Calculated properties

compound  symmetry  method  result
Co₂FeMnNi₄  Pmm2, #25  PET-OMat-S (machine-learned potential)  volume of the conventional unit cell 88.90 Å³; number of atoms in the cell 8
Ba2Y2Ge2O  I4/mmm  GGA-PBEsol  volume of the conventional unit cell 372.0 Å³; number of formula units Z 2
Ge₅S₂Se₂Te  R3̄m, #166  PET-OMat-S (machine-learned potential)  volume of the conventional unit cell (hexagonal axes, 30 atoms) 673.8 Å³; volume per atom 22.46 Å³
MoS₆SnTi  P3m1, #156  r2SCAN+rVV10  unit-cell volume 180.1 Å³; number of atoms in the cell 9
Ag₃CdNiSe₄  P4̄3m, #215  PET-OMat-S (machine-learned potential)  volume of the conventional unit cell 228.0 Å³; number of formula units Z 1
CHf₂N₂Nb  I4mm, #107  GGA-PBEsol  conventional cell volume 136.4 Å³; number of formula units Z 2
C15 Pd₂Sr  -  revPBE  conventional cell volume 514.1 Å³; number of formula units Z 8
Y2FeNiGe4  Amm2  MACE-MPA-0 (machine-learned potential)  unit cell volume 291.8 Å³; number of formula units Z 2
HgMg₂Te₅Zn₂  Imm2, #44  PET-MAD-S 1.6 (machine-learned potential)  unit cell volume 636.8 Å³; number of formula units Z 2
TaNbSi2  R-3m  GGA-PBEsol  volume of the unit cell (hexagonal axes, 12 atoms) 199.0 Å³; volume per atom 16.59 Å³
Co₂IrNi  P2₁/m, #11  GGA-PBE  unit cell volume 95.85 Å³; number of atoms in the cell 8
AlMo₂W  P4/mmm, #123  HSE06 hybrid DFT  unit cell volume 61.26 Å³; number of formula units Z 1